Simulation summary

WS₂:Nb ([Nb] = 10^20.7 cm⁻³, growth temperature 1000 °C, anion share 0.85) / VASP (PBEsol) / log10 hole carrier concentration (cm-3): 20.70 / log10 of the solid solubility limit in atoms/cm³: 20.90 / μ − μ_sat: -0.155 eV
GaSe, doped with 10^19 cm⁻³ Mg, grown at 900 °C with anion share 1 / VASP (PBEsol) / log10 hole carrier concentration (cm-3): 18.78 / EA − EV: 0.0670 eV / log10 of the compensating charge density in e/cm³: 18.06
GaP:Mg ([Mg] = 10^17.4 cm⁻³, growth temperature 850 °C, anion share 0.7) / our DFT code (r2SCAN) / log10 hole carrier concentration (cm-3): 17.36 / EA − EV: 0.0392 eV / μ − μ_sat: -0.631 eV
SnS:Na ([Na] = 10^19.6 cm⁻³, growth temperature 500 °C, anion share 0) / VASP (PBEsol) / log10 hole carrier concentration (cm-3): 19.60 / log10 of the solid solubility limit in atoms/cm³: 20.13 / μ − μ_sat: -0.172 eV
GaP, doped with 10^16.7 cm⁻³ Sn, grown at 1000 °C with anion share 0.4 / our DFT code (r2SCAN) (remark: an upper limit) / log10 hole carrier concentration (cm-3): 0.0000
MoS₂ incorporating 5% WS₂ and 10^20.6 tantalum atoms per cm³, grown at 800 °C with anion share 0.85 under a hydrogen pressure of 10^−4 bar and subsequently heat-treated at 675 °C / VASP (PBEsol with hybrid band edges) (remark: hydrogen from H2 or its compound with the anion, whichever gives it the lower chemical potential) / log10 hole carrier concentration (cm-3): 20.60 / log10 of the solid solubility limit in atoms/cm³: 20.52 / μ − μ_sat: 0.208 eV
CuI:Zn ([Zn] = 10^19.5 cm⁻³, growth temperature 350 °C, anion share 0.6) / VASP (PBEsol with hybrid band edges) / log10 hole carrier concentration (cm-3): 18.90 / EA − EV: 0.150 eV
SnSe, doped with 10^19.7 cm⁻³ Na, grown at 440 °C with anion share 1 / VASP (PBEsol with hybrid band edges) / log10 hole carrier concentration (cm-3): 19.70 / log10 of the compensating charge density in e/cm³: 14.96 / μ − μ_sat: -0.0666 eV
CuI–20% CuBr solid solution with 10^15 cm⁻³ Zn doping, grown at 260 °C (anion share 0.92) / VASP (PBEsol with hybrid band edges) / log10 hole carrier concentration (cm-3): 18.82 / log10 of the compensating charge density in e/cm³: 17.46
BP, doped with 10^19.7 cm⁻³ Be, grown at 1100 °C with anion share 1 / VASP (PBEsol with hybrid band edges) / log10 hole carrier concentration (cm-3): 19.68 / EA − EV: 0.0792 eV / μ − μ_sat: 0.770 eV
P- and Be-doped ZnTe (N_P = 10^20.28 cm⁻³, N_Be = 10^20.5 cm⁻³, T_growth = 1000 °C, anion share = 0.4) / VASP (PBEsol with hybrid band edges) / log10 hole carrier concentration (cm-3): 20.17 / log10 of the compensating charge density in e/cm³: 19.56 / μ − μ_sat: 0.525 eV
zinc-doped GaAs with a dopant concentration of 10^15.4 cm⁻³, annealed at 450 °C after growth at 600 °C, an anion share of 0.5 and a hydrogen partial pressure of 10^−1 bar / VASP (PBEsol) / log10 hole carrier concentration (cm-3): 16.42 / EA − EV: 0.0212 eV / μ − μ_sat: -1.29 eV
CuInSe₂-based alloy (CuInS₂ fraction: 17%, dopant: Na, doping level: 10^15/cm³, growth temp.: 350 °C, anion share: 1, Cu share: 0.75) / HSE (33% exact exchange) defect energies with mass action / log10 hole carrier concentration (cm-3): 17.61 / log10 of the compensating charge density in e/cm³: 12.84 / μ − μ_sat: -0.183 eV
ZnTe, doped with 10^18.82 cm⁻³ P, grown at 1000 °C with anion share 0.55 / VASP (PBEsol) / log10 hole carrier concentration (cm-3): 19.11 / EA − EV: 0.0447 eV / log10 of the compensating charge density in e/cm³: 13.63 / μ − μ_sat: -0.579 eV
zinc-doped GaSb with a dopant concentration of 10^19.35 cm⁻³, annealed at 425 °C after growth at 425 °C, an anion share of 0.75 and a hydrogen partial pressure of 10^−1 bar / VASP (PBEsol with hybrid band edges) / log10 hole carrier concentration (cm-3): 19.35 / EA − EV: 0.0107 eV / log10 of the compensating charge density in e/cm³: 14.05 / μ − μ_sat: -0.297 eV
Ge with 25% Si, doped with 10^19.45 cm⁻³ In, grown at 425 °C / our DFT code (r2SCAN) / log10 hole carrier concentration (cm-3): 19.45 / EA − EV: 0.0328 eV
BP, doped with 10^19.6 cm⁻³ Be, grown at 1100 °C with anion share 0 / HSE (25% exact exchange, 33% in cubic BN) defect energies in mass action / log10 hole carrier concentration (cm-3): 19.58 / μ − μ_sat: 0.364 eV
GaSb incorporating 40% AlSb and 10^19.91 beryllium atoms per cm³, grown at 700 °C with anion share 1 under a hydrogen pressure of 10^−3 bar and subsequently heat-treated at 350 °C / our DFT code (r2SCAN) / log10 hole carrier concentration (cm-3): 19.91 / EA − EV: 0.0177 eV / log10 of the solid solubility limit in atoms/cm³: 20.50 / μ − μ_sat: -0.325 eV
AlSb:Ge ([Ge] = 10^20.7 cm⁻³, growth temperature 900 °C, anion share 0) / our DFT code (r2SCAN) / log10 hole carrier concentration (cm-3): 20.62 / μ − μ_sat: 0.139 eV
GaP:Zn ([Zn] = 10^17.3 cm⁻³, growth temperature 600 °C, anion share 0.6) / VASP (PBEsol with hybrid band edges) / log10 hole carrier concentration (cm-3): 17.25 / log10 of the compensating charge density in e/cm³: 14.47 / μ − μ_sat: -0.391 eV
CuGaSe2, doped with 10^18 cm⁻³ Mg, grown at 600 °C with anion share 1 and copper share 0.8 / VASP (PBEsol with hybrid band edges) / log10 hole carrier concentration (cm-3): 17.57 / log10 of the compensating charge density in e/cm³: 20.04
GaAs:Be ([Be] = 10^19.25 cm⁻³, growth temperature 900 °C, anion share 1) / our DFT code (r2SCAN) / log10 hole carrier concentration (cm-3): 19.24 / log10 of the compensating charge density in e/cm³: 17.39 / log10 of the solid solubility limit in atoms/cm³: 20.18 / μ − μ_sat: -0.464 eV
aluminum-doped 4H-SiC with a doping concentration of 10^19.55 cm⁻³, grown at 1950 °C, an anion share of 0.5 and a hydrogen pressure of 10^−1 bar / our DFT code (r2SCAN) (remark: hydrogen from H2 or its compound with the anion, whichever gives it the lower chemical potential) / log10 hole carrier concentration (cm-3): 18.81 / EA − EV: 0.160 eV / log10 of the compensating charge density in e/cm³: 14.57 / μ − μ_sat: -0.727 eV
MoS2, doped with 10^19 cm⁻³ Nb, grown at 700 °C with anion share 0 / our DFT code (r2SCAN) / log10 hole carrier concentration (cm-3): 18.46 / EA − EV: 0.0980 eV / μ − μ_sat: -0.338 eV
4H polytype of SiC containing 10^18.8 Al atoms/cm³ and 10^17.2 Sn atoms/cm³ as dopants after growth at 1950 °C in a 10^−1 bar hydrogen ambient with anion share 0.4 / VASP (PBEsol) (remark: hydrogen from H2 or its compound with the anion, whichever gives it the lower chemical potential) / log10 hole carrier concentration (cm-3): 18.08 / log10 of the compensating charge density in e/cm³: 14.84 / μ − μ_sat: 0.305 eV
900 °C-grown Ge with 10^20.15/cm³ Ga doping / VASP (PBEsol with hybrid band edges) / log10 hole carrier concentration (cm-3): 20.15 / log10 of the compensating charge density in e/cm³: 13.8 / μ − μ_sat: -0.376 eV
MoSe₂:Ta ([Ta] = 10^20.7 cm⁻³, growth temperature 900 °C, anion share 0.8) / VASP (PBEsol) / log10 hole carrier concentration (cm-3): 20.70 / log10 of the solid solubility limit in atoms/cm³: 20.95 / μ − μ_sat: -0.155 eV
ZnSe incorporating 38% ZnS and 10^15.6 nitrogen atoms per cm³, grown at 600 °C with anion share 0.31 under a hydrogen pressure of 10^0 bar and subsequently heat-treated at 600 °C / VASP (PBEsol with hybrid band edges) (remark: hydrogen from H2 or its compound with the anion, whichever gives it the lower chemical potential) / log10 hole carrier concentration (cm-3): 15.55 / log10 of the compensating charge density in e/cm³: 13.11 / μ − μ_sat: -0.316 eV
Ga-doped (10^19.15 cm⁻³) SiGe with x_Ge = 20% and a growth temperature of 900 °C / VASP (PBEsol with hybrid band edges) / log10 hole carrier concentration (cm-3): 19.15 / EA − EV: 0.0361 eV
diamond (C) synthesized at 1700 °C with boron doping at a level of 10^20.4 cm⁻³ / VASP (PBEsol) / log10 hole carrier concentration (cm-3): 20.40 / μ − μ_sat: 0.0636 eV
4H-SiC sample with 10^18 aluminum impurity atoms per cubic centimeter, grown at an anion share of 1 and a temperature of 1400 °C / our DFT code (r2SCAN) / log10 hole carrier concentration (cm-3): 17.45 / μ − μ_sat: -1.10 eV
zinc-doped AlSb with a dopant concentration of 10^17.5 cm⁻³, annealed at 400 °C after growth at 700 °C, an anion share of 0.66 and a hydrogen partial pressure of 10^−1 bar / VASP (PBEsol with hybrid band edges) / log10 hole carrier concentration (cm-3): 17.43 / log10 of the compensating charge density in e/cm³: 15.12 / μ − μ_sat: -0.844 eV